When Ca2Ag3Ge (Fmmm) is calculated with DFT-r2SCAN, the states at the Fermi level is 0.36 per eV per atom.
We ran r2SCAN+rVV10 on NaInGeS3 (#11) and found that its mean electron effective mass is 0.41 electron masses.
When Sc3NiCu2Zn3 (#189) is calculated with DFT-r2SCAN, the states at the Fermi level is 0.76 per eV per atom.
When Mg2Pb3S5 (R-3m) is calculated with MACE-MPA-0 (machine-learned potential) (remark: without LO-TO splitting), the highest zone-center phonon frequency is 328 cm⁻¹.
We ran r2SCAN+rVV10 on Ba3In4Bi2 (#12) and found that its colour CIELAB (L*) is 77, its colour CIELAB (a*) is -1, its colour CIELAB (b*) is -1 and its colour CIELAB (C*) is 1.
We ran DFT-r2SCAN on Sc4MgRh2Pd (#166) and found that its field gradient Vzz (Mg) is -0.35 ×10²¹ V/m², its field gradient's asymmetry (Mg) is 0.00, its quadrupole coupling size (Mg) is 1.67 MHz, its highest NQR line (Mg) is 0.500 MHz, its field gradient Vzz (Rh) is -0.46 ×10²¹ V/m² and its field gradient's asymmetry (Rh) is 0.00.
When dimagnesium silicate (#36) is calculated with DFT-r2SCAN, the mean Bader basin volume (Mg) is 4.5 Å³, the mean Bader basin volume (Si) is 2.6 Å³ and the mean Bader basin volume (O) is 12.3 Å³.
When BaPd2Bi (#59) is calculated with r2SCAN+rVV10, the mean Bader charge (Ba) is 1.29 e, the mean Bader charge (Pd) is -0.55 e and the mean Bader charge (Bi) is -0.19 e.
When Ni5RuZn4 (P4/mmm) is calculated with DFT-r2SCAN, the permittivity at 633 nm (ε1) is -10 and the permittivity at 633 nm (ε2) is 23.
We ran r2SCAN+rVV10 on C18H26CuN4O4S2 (P-1) and found that its magnetisation is 0.024 T.
When non-crystalline As23S9Te68 is calculated with r2SCAN+rVV10 (remark: a learned potential made the glass), the density is 5.308 g/cm³, the Young's modulus is 19.138 GPa, the mean coordination is 2.363, the mean bond length is 2.678 Å and the formation energy is 0.097 eV/atom.
We ran DFT-PBEsol on indium orthophosphate (#82) and found that its lowest optical phonon at the zone centre (negative if imaginary) is 99.01 cm⁻¹, its mean electronic relative permittivity is 2.542, its long-wavelength refractive index (mean over directions) is 1.594 and its birefringence (extraordinary less ordinary index) is 0.014. Experiment gives InPO4 (orthorhombic, Cmcm) a refractive index of 1.618 (middle principal value).